DFT results

compound  symmetry  method  result
LiSrLa$_{3}$ZnSb$_{2}$O$_{12}$  P1  r²SCAN  conventional cell volume (Z = 1) 256.8 Å³
SrAcFeReO₆  P4/mmm  r2SCAN+U  conventional cell volume 255.2 Å³; number of formula units Z 2
NiZn2Cu5  Pmmm  GGA-PBEsol  conventional cell volume 93.32 Å³; number of formula units Z 1; volume per atom 11.66 Å³
CaPdGa$_{4}$  Cmcm  r²SCAN  conventional cell volume 442.1 Å³; number of atoms in the cell 24
La$_{3}$AgSn  C2/m  r²SCAN  conventional cell volume 623.4 Å³; number of atoms in the cell 20; volume per atom 31.17 Å³
indium disilicate  Fd$\bar{3}$m  HSE06  conventional cell volume 833.6 Å³; number of atoms in the cell 88; volume per atom 9.472 Å³
vanadium  Im$\bar{3}$m  AM05  conventional cell volume 25.88 Å³; number of atoms in the cell 2
Sr$_{3}$Zr$_{2}$PbO$_{9}$  P$\bar{3}$m1  r²SCAN  conventional cell volume (15 atoms) 218.3 Å³; volume per atom 14.55 Å³